DFT results

AgZnInTe3 in I-42d by r2SCAN+rVV10 → unit-cell volume (48 atoms) 1515 Å³
Sr2ZrRuO6 in I4/m by PBE → conventional cell volume 265.2 Å³, number of formula units Z 2, volume per atom 13.26 Å³
YLu2Au3 in P4/mmm by PBEsol → conventional cell volume (Z = 1) 128.9 Å³
CdSr2O2Br2 in C2/m, No. 12 by WC → unit cell volume (14 atoms) 317.7 Å³, volume per atom 22.70 Å³
Mn3As in Cmcm by r²SCAN → unit cell volume 244.6 Å³, number of atoms in the cell 16
Be3Cu28Ge5 in Cm, No. 8 by r²SCAN → cell volume V 841.7 Å³, number of atoms in the cell 72
CsMnTe2 in C2/c by PBE → unit cell volume 647.5 Å³, number of atoms in the cell 16
Ca2SnO4 in Pbam by LAK → volume of the conventional unit cell 185.9 Å³, number of atoms in the cell 14